{"compound": "potassium plumbate (K2PbO3)", "space_group": "P63/mcm", "system": "T = 300 K", "method": "r²SCAN", "intragranular κ_lat along the a axis (grain size 100 nm) [W/(m K)]": 2.9, "b-axis lattice thermal conductivity of a single 100 nm grain [W/(m K)]": 2.9, "c-axis lattice thermal conductivity of a single 100 nm grain [W/(m K)]": 1.8}